| Compound | Space group | Case | Theory | Workfunction [eV] |
|---|---|---|---|---|
| (001) orthorhombic PtTa8 surface | Fmmm, orthorhombic | 6.8 Å thin film | r2SCAN meta-GGA | 4.8 |